Ba₃SrGa₄Si₄ in No. 187, under uniaxial strain of -0.75% in the [0001] direction / PET-MAD-S 1.6 (machine-learned potential) / lowest optical phonon at the zone centre (negative if imaginary): -36.94 cm⁻¹
Cr₄Al in No. 87 / r2SCAN meta-GGA / density: 5.91 g/cm³ / energy above competing phases: -21 meV/atom / cohesive energy: 3.62 eV/atom